Ti3Zn2Cd in Cmmm by r2SCAN+D3(BJ) -> conventional cell volume 193.1 Å³, number of formula units Z 2
As2 Ga5 P3 in C2 by r2SCAN -> unit cell volume 424.0 Å³, number of formula units Z 2
Pt1 Se6 Sn1 Ti1 in P312 by LDA (remark: doubtful: it relaxed to a cell whose proportions differ from the given one's by over 8%) -> unit cell volume 198.5 Å³, number of formula units Z 1
C3 Hg2 In1 Ti4 in R3m by r2SCAN -> cell volume (hexagonal axes) 446.4 Å³, number of atoms in the cell 30, volume per atom 14.88 Å³